Calculated properties

When rhombohedral Rh9MoV2 (space group R3m, rhombohedral) is calculated with r²SCAN, the average partial charge on vanadium by Bader partitioning is 1.29 e, the average partial charge on molybdenum by Bader partitioning is 1.02 e and the average partial charge on rhodium by Bader partitioning is -0.40 e.
When La4Cu2Au5 (space group P2/m) is calculated with r²SCAN, the real part of the dielectric function at 633 nm is -6.8 and the absorptive part ε2 of the complex permittivity for 633 nm light is 11.
When tetragonal PtPd4Sc5 (space group P4/mmm, tetragonal) is calculated with r²SCAN, the elastic stiffness constant C11 is 175 GPa, the elastic stiffness constant C12 is 104 GPa, the elastic stiffness constant C13 is 102 GPa, the elastic stiffness constant C33 is 176 GPa, the elastic stiffness constant C44 is 45.9 GPa and the elastic stiffness constant C66 is 46.6 GPa.
We ran LDA on tetragonal In2CuKSe4 (space group I-42m, tetragonal) (remark: doubtful: it includes the strain energy of another functional's geometry) and found that its formation energy is -0.5 eV atom⁻¹.
We ran r2SCAN+U on KPbCeBr6 (space group P-31c) and found that its volume is 40 Å³ per atom.
We ran r²SCAN on monoclinic Ga2AlW6C3 (space group Cm, monoclinic) and found that its formation energy is 0.1 eV atom⁻¹.
We ran r²SCAN on ilmenite-type SnZnO3 (space group R-3, rhombohedral) and found that its modulus of rigidity is 48 GPa and its Young's modulus E is 131 GPa.
When hexagonal SnCuHf (space group P63mc, hexagonal) is calculated with r²SCAN (remark: metallic, and in good metals electrons carry most of the heat), the κe (Wiedemann–Franz, 300 K) is 23 W/m·K, the bulk modulus divided by modulus of rigidity is 1.74, the longitudinal wave speed cL is 4.32 km/s, the transverse acoustic velocity is 2.46 km/s, the mean acoustic wave velocity is 2.74 km/s, the TD is 309 K and the minimum lattice thermal conductivity is 0.74 W/m·K.
When rhombohedral NiPtTi2Ge2 (space group R3m, rhombohedral) (uniaxially strained by +2% along [0001]) is calculated with HSE06, the calculated smallest valence-to-conduction band gap at the same k-point is 1.650 eV.
We ran r2SCAN+rVV10 on monoclinic MgCu2Cs2I6 (space group P21/m, monoclinic) and found that its ρ is 4.83 g/cc, its formation energy with respect to competing phases is 14 meV per atom and its cohesive energy Ec is 2.91 eV atom⁻¹.
When triclinic C17H13F3O5S (space group P-1, triclinic) is calculated with TASK (remark: doubtful), the electron band mass is 6.59 m_e.
When Pb9As4S15 (space group R3m) is calculated with r2SCAN+rVV10 shifted to the HSE06 gap, the long-wavelength limit of the optical refractive index n∞ is 3.04, the electronic contribution to the dielectric constant is 9.22, the index of refraction at 589 nm is 3.51, the long-wavelength refractive-index anisotropy is 0.039, the birefringence at 589 nm is 0.032 and the photon energy at which the direct absorption coefficient reaches 1 μm⁻¹ is 2.34 eV.
When tetragonal Al2ZnPtLa (space group I4mm, tetragonal) is calculated with r²SCAN, the bulk resistivity at room temperature is 22 uOhm cm.
We ran HISS on C3H5As3O8 (space group Cmc21) and found that its calculated VBM–CBM gap is 4.0 eV.
When antisite mercury on the cadmium sublattice in tetragonal CdHg3S4 (space group I-42m, tetragonal) is calculated with HSE06, the (0/2+) CTL above the VBM is 0.05 eV and the (0/2+) CTL below the CBM is 0.77 eV.
When a film of Ni2B on H-terminated diamond (100) is calculated with r2SCAN with HSE06 band edges (remark: this method failed its lab check), the electron barrier height is 4.95 eV and the hole barrier height is 0.35 eV.